Computed values

Cs1 In1 Te2 in I4/mcm, No. 140
functional: HSE06
theoretical band gap: 1.9 eV
experiment: band gap = 2.16 eV

Au3GaSn in P21/m, (010) surface, 6.3 Å film
functional: HSE12s+SOC
theoretical band gap: 0.0 eV

B1 Ca1 Co2 P1 in I4mm, No. 107
functional: HSE12s
theoretical band gap: 0.0 eV